* VAuAl (space group P4/nmm), (101) surface, ending in Au over V: DFT-r2SCAN work function Φ 3.90 eV
* K1 Nd1 O8 S2 (space group P-1, #2): DFT-HSE06 optical permittivity ε_opt 2.66, refr. index 1.63, birefringence δ 0.071, sub-gap reflectivity R 0.057, optical polarizability 13.5 Å³ per formula unit
* PtTeSe/PtSeTe van der Waals heterostructure: r2SCAN+rVV10 with HSE06 band edges conduction band offset of PtTeSe with respect to PtSeTe -0.555 eV
* Cl6 Cu1 Mn1 Tl2 (space group I4/m, #87): r2SCAN+U average electron effective mass 0.95 m_e
* Se1 Te2 Zn3 (space group Cc, #9), native Se interstitial: DFT-HSE06 (remark: further charges may be stable) E(2+/0) - E_VBM 0.27 eV, E_CBM - E(2+/0) 1.96 eV
* NbVPt2 (space group Cmmm): DFT-r2SCAN Nb-site Vzz 1.98 ×10²¹ V/m², Nb quadrupolar coupling constant CQ (absolute value) 15.3 MHz, highest pure quadrupole resonance frequency of niobium 2.51 MHz, V-site Vzz 1.69 ×10²¹ V/m²
* Bi1 Ga1 O3 (space group P4mm, #99): DFT-r2SCAN formation energy relative to the convex hull 35 meV atom⁻¹, atomisation energy per atom 4.40 eV/atom, volumetric mass density 8.46 g/cm3, spin-orbit-corrected formation energy per atom -1.570 eV/atom
* B2 Ca1 S4 (space group Cccm, #66), temperature: 600 K: DFT-r2SCAN 50% thermal conductivity accumulation frequency 110 1/cm, 90% thermal conductivity accumulation frequency 288 1/cm
* monolayer MoSSe (S side down) on PdTe2: r2SCAN+rVV10 Wad (unrelaxed) 0.293 J/m^2, height of the monolayer above the substrate surface 3.379 Å, work function Φ of the contact 4.800 eV, vacuum-level shift ΔE_vac upon sheet adsorption -0.599 eV
* zinc selenide (ZnSe), pair made of In on the Zn site and a H interstitial: DFT-HSE06 pair binding energy for In_Zn^+ + H_i^+ ⇌ (In_Zn–H_i)^2+ (positive means attraction) -0.50 eV, pair binding energy for In_Zn^+ + H_i^- ⇌ (In_Zn–H_i)^0 (positive means attraction) 0.81 eV
* Ge2 Sr3 (space group P4/mbm, #127): DFT-r2SCAN heat of formation -0.59 eV/atom
* AlTa3(PO4)6 (space group R3): DFT-r2SCAN formation energy relative to the convex hull 0.0 meV atom⁻¹, atomisation energy per atom 6.15 eV/atom, volumetric mass density 4.03 g/cm3, spin-orbit-corrected formation energy per atom -2.737 eV/atom
* Ba1 F6 Sn1 V1 (space group P1, #1): r2SCAN+U TC 0.95 K, mean-field critical temperature 1.2 K, Weiss temperature θW 1.2 K, energy width of the spin-wave spectrum 0.36 meV, magnon stiffness 1.1 meV Å², exchange stiffness constant Aex 0.01 pJ/m
* brownmillerite Sr2ScGaO5: DFT-r2SCAN largest phonon frequency in the Brillouin zone 738 1/cm, DOS-weighted average phonon frequency ωav 309 1/cm, Debye temperature ΘD based on the mean phonon frequency ⟨ω⟩ 593 K, maximum phonon gap width Δω_max 18 1/cm, vibrational zero-point energy 57.5 meV atom⁻¹, isochoric specific heat capacity (298 K) 0.492 J/g·K
* Gd3 O7 Ta1 (space group Pnma, #62): DFT-r2SCAN V/N 13.7 Å³ per atom
* La4 Sr3 Te8 (space group C2/m, #12): r2SCAN+rVV10 tellurium 5p band centre (filled states only, Fermi level at zero) -3.38 eV